Crystal, Symmetry, System, Method, Remark, Result
YZnAs, P-6m2, -, SCAN, doubtful: it includes the strain energy of another functional's geometry, ΔE_f -0.9 eV/atom
BaNbO2N, P4mm, gap: G0W0, "the Bethe-Salpeter equation (on r2SCAN's bands, from G0W0's gap), with any spin-orbit correction", -, "optical gap (first bright exciton, SOC-corrected) 3.46 eV"